DFT results

## La2Mg4FeCu in Amm2
DFT-r2SCAN results
average atomic basin volume of lanthanum from Bader analysis: 28.0 Å3
average atomic basin volume of magnesium from Bader analysis: 13.3 Å3
average atomic basin volume of iron from Bader analysis: 41.9 Å3
average atomic basin volume of copper from Bader analysis: 37.0 Å3

## AgAuTe₄ in P2/c
BEEF-vdW results
aggregate shear modulus: 15.3 GPa
isotropic Young's modulus: 38.4 GPa
ν (polycrystalline): 0.256
elastic stiffness coefficient c11: 48.2 GPa
elastic stiffness coefficient c12: 19.4 GPa
elastic stiffness coefficient c13: 18.6 GPa

## Ba₂Sr₄N₃H₃ in C2/m, +1% biaxial strain in the (010) plane
DFT-HSE06 results
a-axis length: 6.612 Å
b: 11.33 Å
length of lattice vector c: 6.738 Å
volumetric mass density: 4.409 g/cm3
avg. NN distance rNN: 2.636 Å
d_min(N–first shell): 2.550 Å

## (101̄)-oriented BaMo₃O₁₀ surface in P2₁/c, 2 O termination above O, Mo, MoO, O, half a plane of O, Ba, O, Mo, 2 O, O, 2 O, O and Mo, pattern: 2 of 2 that end so, from the bulk band edges
DFT-HSE06 results
surface electron affinity χ: 5.74 eV

## (110)-oriented NbMnCoGa surface in F4̄3m, 6.2 Å film
DFT-PBEsol results
net magnetic moment μ: 0.55 μB/atom

## Ibam SiS₂ (100)/P6₃/mmc MoS₂ (0001)
r²SCAN+rVV10 with HSE06 band edges results
VBO (SiS₂ relative to MoS₂): -1.26 eV
CBO (SiS₂ relative to MoS₂): 1.17 eV

## Pt₄In, film with its surfaces parallel to the (100) planes, about 9 Å thick ({310} on the underlying cubic axes), with Ir for the outermost Pt
DFT-PBEsol results
work function: 4.99 eV

## Rb₃AgF₇ in P4/mbm
DFT-HSE06 results
computed minimum direct energy gap: 1.24 eV

## VP₄O₁₂ in C2/c
DFT-HSE06 results
max. abs. magnetic moment per V atom (within atomic spheres): 0.80 μ_B

## RbNa₂SbO₄ in I4̄2m
r²SCAN+D3(BJ) results
lowest q = 0 optical phonon frequency ν_opt (minus sign if imaginary): 110.5 cm-1
mean electronic dielectric constant ε∞: 2.728
isotropically averaged refractive index n(λ → ∞): 1.652
linear birefringence (e-ray index minus o-ray index): 0.017

## CuGa3O6 in P2/m
DFT-r2SCAN results
formation energy: -1.67 eV atom⁻¹

## Ca₂NiPaO₆ in C2/m
r²SCAN+U results
me*: 5.20 m₀

## LiScSn₂O₆ in R3
DFT-PBEsol results
cell volume per atom: 11.5 Å^3/atom

## Pt₂PdIn in P4/mmm
DFT-r2SCAN results
temperature coefficient of resistivity at 300 K: 0.34 % per K
resistivity ρ at T = 77 K: 3.9 μΩ·cm
ρ_wire (8 nm, 300 K, best of three axes): 31 μΩ·cm
300 K current-weighted mean free path of conduction electrons: 6.4 nm
transport relaxation time τtr (Drude model, 300 K): 10 fs
electronic thermal conductivity from the Wiedemann–Franz law at 300 K: 38 W/m·K

## Cu2MgTe2 in Fdd2
DFT-r2SCAN results
cell volume per atom: 23.2 Å^3/atom

## Zn₃GaO₃N in P3m1
DFT-r2SCAN results
cell volume per atom: 11.7 Å^3/atom